First-principles data

formula  symmetry  theory  magnetic moment [μB per formula unit]
SrCaCrTiO6  C2/c  r2SCAN+U  2.0
TiCr2ZnN2  P63/mmc  DFT-r2SCAN  0.00
InLa2SiH3  Amm2  DFT-r2SCAN  0.00
zinc dihydroxide  P-3m1  r2SCAN+rVV10  0.00